1. Mg3Si5As6 (No. 146): r2SCANh unit-cell volume (hexagonal axes, 42 atoms) 958.0 Å³
2. Nb2O5 (No. 55): MACE-MPA-0 (machine-learned potential) volume of the unit cell (Z = 2) 248.1 Å³, volume per atom 17.72 Å³